DFT results

Crystal, Symmetry, Case, Method, Lowest optical phonon at the zone centre (negative if imaginary) [cm⁻¹]
niobium silicide (NbSi), Pnma, -, DFT-HSE06, 131.9
intermetallic Re5Fe, Cmmm, -, DFT-PBEsol, 100.9
ordered Hf0.5Zr0.5Hg, P4mm, -, DFT-HSE06, 82.20
intermetallic Pd3Au, I4/mmm, P = 2 GPa, DFT-HSE06, 120.6